DFT results

formula; space group; case; method; remark; result
TiAgZn2; Fm-3m; -; vdW-DF-cx; -; "density of states N(E) averaged over approximately EF ± 0.2 eV 0.607 states/eV per atom; average band velocity magnitude at EF 3.422 10⁵ m/s; modulus of rigidity (Hill average) 49.38 GPa; polycrystalline Young's modulus (Hill) 130.2 GPa; C11 143.7 GPa; C12 106.9 GPa"
Cu3AsS4; P-43m; +0.8% biaxial strain in the (001) plane; PET-OMAD-S (machine-learned potential); -; softest optical mode frequency at q = 0 (negative if unstable) 73.35 cm⁻¹
Si0.39Al0.36B0.25O1.695 glass; -; -; DFT (r2SCAN); a learned potential made the glass; dielectric constant κ (static) 4.866
EuCd11; I4_1/amd; -; DFT (r2SCAN); -; net magnetic moment μ 0.59 μB/atom
IrAsS4; C2/m; temperature: 300 K; r2SCAN+rVV10; -; "phonon frequency at which cumulative κ_lat reaches 50% of the total 69 cm⁻¹; phonon frequency at which cumulative κ_lat reaches 90% of the total 156 cm⁻¹"
K2Cd(CO3)2; R-3m; -; DFT (r2SCAN); -; "minimum C–O interatomic distance 1.29 angstrom; minimum Cd–O interatomic distance 2.28 angstrom; minimum K–O interatomic distance 2.79 angstrom"
ZrSnS4; C2/c; -; TM; -; electron effective mass 0.67 mₑ
YSeS; Cm; -; hybrid DFT (HSE06); -; atomic volume 24.7 Å³ per atom
norsethite BaMg(CO3)2 (01-12); R-3m; outermost layer O, subsurface C, 2 O and BaMg; DFT (r2SCAN); -; E_surf 0.70 J m⁻²
Sc6P4SeS; C2; -; DFT (r2SCAN); -; "density 3.693 g/cm^3; mean NN distance 2.620 angstrom; cell length a 6.541 angstrom; length of lattice vector b 11.29 angstrom; lattice constant c 6.522 angstrom; conventional unit cell angle β 109.6 deg"
GaAl2NP2; Imm2; -; DFT (PBEsol); without LO-TO splitting; highest optical phonon frequency at Γ 694 cm⁻¹
YAgOSe (11-20); R-3m; 3.9 Å slab; DFT (r2SCAN); -; E_surf 0.61 J m⁻²
LiHgInF6; P4_2nm; -; r2SCAN shifted to the HSE06 gap; -; "absorption threshold for vertical transitions at α = 1 μm⁻¹ 5.04 eV; calculated excess of the optical onset over the energy gap 0.68 eV; absorption threshold for vertical transitions at α = 10 μm⁻¹ 6.13 eV; direct optical absorption coefficient α at λ = 589 nm 0.00 per μm; maximum theoretical PV efficiency for a 0.5-micrometer-thick absorber (direct absorption only) 0.0 %"
stibioclaudetite (SbAsO3); P2_1/c; point defect Sn_Sb; r2SCAN+rVV10 with HSE06 band edges; -; "trap level Et − Ev (0/1+) 1.12 eV; trap depth Ec − Et (0/1+) 3.38 eV; trap level Et − Ev (1-/0) 1.65 eV; trap depth Ec − Et (1-/0) 2.85 eV"
LaCoGa4; Pmma; -; DFT (r2SCAN); -; "principal EFG component Vzz at the La site 5.46 ×10²¹ V/m²; lanthanum electric field gradient (EFG) asymmetry parameter 0.71; magnitude of the La quadrupole coupling constant 27.2 MHz; highest La NQR frequency 5.51 MHz; principal EFG component Vzz at the Co site -1.60 ×10²¹ V/m²; cobalt electric field gradient (EFG) asymmetry parameter 0.12"
Eu2(C2O4)(HPO3)2·4H2O; P-1; -; hybrid DFT (HSE06); -; calculated smallest direct band-gap energy Eg,dir 3.29 eV
SrS (100) deposited on SrCN2 (01-12); -; -; r2SCAN+rVV10; -; "W_sep 0.531 J m⁻²; shortest nearest-neighbor distance across the interface 2.68 angstrom; interface dipole (ID) 0.318 eV"
Pd2Bi2Te; Cmc21; -; DFT (r2SCAN); -; "small-sphere absorption in water over the 400–700 nm range 15 μm²/μm³; small-sphere absorption in water over the 700–1350 nm range 3.6 μm²/μm³"
ordered MgAl0.5Ga0.5AsO; Pc; -; MACE-MPA-0 (machine-learned potential); -; K0 72 GPa
Rh2AsO6; P4_2/mnm; -; DFT (r2SCAN); -; "minimum As–O interatomic distance 1.85 angstrom; minimum Rh–O interatomic distance 1.97 angstrom"
RbPdPaS3; Cmcm; -; r2SCAN+rVV10 shifted to the HSE06 gap; -; "calculated excess of the optical onset over the energy gap 0.30 eV; absorption threshold for vertical transitions at α = 10 μm⁻¹ 1.98 eV; direct optical absorption coefficient α at λ = 589 nm 7.2 per μm; maximum theoretical PV efficiency for a 0.5-micrometer-thick absorber (direct absorption only) 20.9 %"
Sr2AgIn6; P-3m1; -; DFT (r2SCAN); -; atomic volume 27.2 Å³ per atom
K3Na2SnP3; Cmce; point defect H_i; r2SCAN+rVV10 with HSE06 band edges; further charges may be stable; "no. of unpaired e⁻ (charge +1) 0.00; no. of unpaired e⁻ (charge 0) 1"
MnNb3Se6 (0001); P6_322; outermost layer Mn, subsurface 3 Se and, on the other side, outermost layer 3 Se, subsurface 3 Nb; DFT (r2SCAN); -; "mean specific surface energy 0.57 J m⁻²; directionally averaged mean tensile surface stress f 0.2 N/m"